Simulation summary

compound & symmetry & case & theory & result \\
\hline
C16H20CoN14 & P-1 & - & hybrid DFT (HSE06) & calculated smallest valence-to-conduction band separation at the same k-point 3.73 eV \\
Mo4V3 & R-3, rhombohedral & - & DFT (r2SCAN) & imaginary part of the interband dielectric function at 0.5 eV 58; imaginary part of the interband dielectric function at 0.75 eV 37; imaginary part of the interband dielectric function at 1 eV 33; imaginary part of the interband dielectric function at 1.25 eV 34; imaginary part of the interband dielectric function at 1.5 eV 31; imaginary part of the interband dielectric function at 2 eV 27 \\
La8GeSb5 & I-4, tetragonal & - & r2SCAN+rVV10 & density of states at the Fermi energy including spin-orbit interaction 1.09 per eV per atom \\
Sn3ZrSSe7 & P1, triclinic & neutral S-on-Se antisite defect (SSe) (site 1 of 7), 24-atom cell, from the pure elements & PET-OMat-S+D3(BJ) (machine-learned potential) & formation enthalpy -0.39 eV \\